compound	symmetry	functional	result
Ga2AlN2P	Imm2, orthorhombic	HSE06 hybrid DFT	cell volume (12 atoms) 164.4 Å³
Sc3In2N5	R-3m	DFT (PBEsol)	cell volume (hexagonal axes) 352.2 Å³; number of atoms in the cell 30; volume per atom 11.74 Å³
Ge2SiC	P3m1, trigonal	GFN1-xTB (tight binding)	cell volume 150.0 Å³; number of formula units Z 2
CrI2	Pbcn, orthorhombic	r2SCAN+rVV10	cell volume (Z = 4) 374.2 Å³
Cs2SCl4Br2	I4/mmm, tetragonal	DFT (PBEsol)	cell volume 546.2 Å³; number of atoms in the cell 18
HfZrO4	P21	r2SCAN meta-GGA	cell volume (12 atoms) 135.1 Å³; volume per atom 11.26 Å³
NiCrTeO6	P-31c, trigonal	r2SCAN+U	cell volume 190.6 Å³; number of formula units Z 2
Zn2HfZrO6	Fm-3m, cubic	DFT (PBEsol)	cell volume 533.7 Å³; number of formula units Z 4
CuAgHgSiTe4	I-4, tetragonal	DFT (PBEsol)	cell volume (16 atoms) 461.8 Å³
ScSb2Se2S2Br	C2/m, monoclinic	DFT-LDA	cell volume (Z = 2) 372.4 Å³; volume per atom 23.28 Å³
IrCu2Ga8	C2/m, monoclinic	r2SCAN meta-GGA	cell volume 356.0 Å³; number of formula units Z 2
MgBi2Te4	R-3m, rhombohedral	SevenNet-l3i5+D3(BJ) (machine-learned potential)	cell volume (hexagonal axes) 659.1 Å³; number of formula units Z 3; volume per atom 31.39 Å³
Ag2HfSe3	C2/m, monoclinic	PET-OMat-S (machine-learned potential)	cell volume 590.9 Å³; number of atoms in the cell 24
SrGaGeH	P3m1	DFT (PBEsol)	cell volume 74.11 Å³; number of atoms in the cell 4; volume per atom 18.53 Å³
Ca2Rh3ZnAs4	P-4m2	r2SCAN meta-GGA	cell volume (10 atoms) 183.2 Å³
Na4Pt3	P6/mmm, hexagonal	r2SCAN meta-GGA	cell volume 134.0 Å³; number of atoms in the cell 7; volume per atom 19.15 Å³